Formula; Space group; System; Theory; Result
TiVCP; P-6m2; -; DFT (r2SCAN); "L* (CIELAB colour) 77; CIELAB a* 3; b* coordinate in CIELAB colour space 7; C* value in CIELAB color space 8"
MgGaAlO4; P4122; (001) surface; DFT (r2SCAN); γ_surf 1.8 J m-2